La2Co5C3 [P4/mbm]
functional: DFT (r2SCAN)
volume of the unit cell (20 atoms): 275.0 Å³

CsRbW3Tc3Sb3Se3 [P2_1/m]
functional: r2SCAN+rVV10
cell volume: 735.8 Å³
number of formula units Z: 2

ordered YTe0.75Se0.25 [Cmmm]
functional: r2SCAN+rVV10
cell volume: 443.5 Å³
number of atoms in the cell: 16

ferroelectric LiNbO3 [R3c]
functional: PBE0
volume of the unit cell (hexagonal axes): 315.6 Å³
number of formula units Z: 6